| compound | symmetry | theory | result |
|---|---|---|---|
| monoclinic GdGeRe4Si | P2/m, no. 10 | r2SCAN | unit cell volume 229.0 Å³; number of atoms in the cell 14 |
| cubic zirconium boride (ZrB12) | Fm-3m, no. 225 | PBE0 | unit cell volume (Z = 4) 399.9 Å³; volume per atom 7.690 Å³ |
| rhombohedral Pt-Ag compound Pt3Ag5 | R-3m, no. 166 | HSE06 | unit cell volume (hexagonal axes, 24 atoms) 393.7 Å³ |
| monoclinic KN3Si2 | P2_1/c, no. 14 | r2SCAN+rVV10 | unit cell volume (12 atoms) 141.2 Å³ |
| tetragonal magnesium molybdenum nitride (Mg4Mo2N) | I4/mmm, no. 139 | PET-OMat-S (machine-learned potential) | unit cell volume 249.7 Å³; number of atoms in the cell 14; volume per atom 17.83 Å³ |
| orthorhombic CHf4N3 | Cmmm, no. 65 | PBEsol | unit cell volume 184.8 Å³; number of atoms in the cell 16 |
| rhombohedral ordered In0.4Ga0.6P0.6As0.4 | R3m, no. 160 | AM05 | unit cell volume (hexagonal axes, 30 atoms) 699.0 Å³ |
| orthorhombic ordered In0.5Al0.5P0.5Sb0.5 | Pmmm, no. 47 | PBEsol | unit cell volume (4 atoms) 83.18 Å³ |
| monoclinic C6H6BFO2 | P2_1/c, no. 14 | HSE06+D3 | unit cell volume 615.5 Å³; number of atoms in the cell 64 |
| monoclinic indium gallium aluminum oxide (In2GaAlO6) | Cm, no. 8 | MACE-MPA-0 (machine-learned potential) | unit cell volume 250.5 Å³; number of formula units Z 2; volume per atom 12.52 Å³ |
| Bh CoPt | - | PET-OMat-S (machine-learned potential) | unit cell volume (2 atoms) 27.14 Å³ |
| MgGa2SiAs4 | I-42m | AM05 | unit cell volume 371.0 Å³; number of formula units Z 2; volume per atom 23.18 Å³ |
| MgZn2O3 | Ama2 | PBE | unit cell volume (Z = 4) 360.9 Å³ |
| cubic Pd-Cu compound Pd7Cu | Fm-3m, no. 225 | BEEF-vdW | unit cell volume 492.7 Å³; number of atoms in the cell 32; volume per atom 15.40 Å³ |
| SmFeCo | Imma | r2SCAN | unit cell volume (12 atoms) 198.7 Å³; volume per atom 16.56 Å³ |
| Sn4SSeTe2 | R-3m | PET-MAD-S 1.6 (machine-learned potential) | unit cell volume (hexagonal axes) 700.1 Å³; number of atoms in the cell 24 |
| trigonal tantalum cobalt nickel silicide (Ta3CoNi2Si3) | P3m1, no. 156 | SG4 | unit cell volume 134.3 Å³; number of formula units Z 1; volume per atom 14.92 Å³ |
| MgCdGe2O4 | Pm | PBE | unit cell volume 144.7 Å³; number of atoms in the cell 8 |
| LiNbO3-type MgO3Ti | R3c, no. 161 | PBEsol | unit cell volume (hexagonal axes, 30 atoms) 305.8 Å³ |
| orthorhombic O7Si2SrTi | Cmcm, no. 63 | rigid-ion Morse (force field) | unit cell volume 542.2 Å³; number of atoms in the cell 44 |
| orthorhombic cobalt nickel silicide (CoNi3Si8) | Cmmm, no. 65 | PBE | unit cell volume 316.0 Å³; number of formula units Z 2 |
| trigonal cadmium mercury telluride (Cd2HgTe3) | P3m1, no. 156 | Stillinger-Weber (force field) | unit cell volume (Z = 1) 203.4 Å³ |
| orthorhombic Sr-Pt-Al compound Sr2Pt2Al | Immm, no. 71 | r2SCAN | unit cell volume (10 atoms) 239.0 Å³; volume per atom 23.90 Å³ |
| HfSiN2 | P4/mmm | PET-OMat-S (machine-learned potential) | unit cell volume (4 atoms) 44.99 Å³ |